Q: What does r2SCAN+U give for Be₂Cu₃O₅ in #131?
A: The energy gain of noncollinear order over the lowest collinear state is 0.0 meV per magnetic atom, the non-collinear energy gain ΔE at fixed cell and atomic positions is 0.0 meV per magnetic atom, the E(lowest coplanar or collinear) − E(noncoplanar) is 0.0 meV per magnetic atom, the energy gain of the lowest magnetic state found (collinear or noncollinear) over the trial's own order is 0.0 meV per magnetic atom, the net magnetic moment per magnetic atom with unconstrained spin directions is 0.00 Bohr magnetons and the magnetisation with non-collinear order allowed is 0.00 T.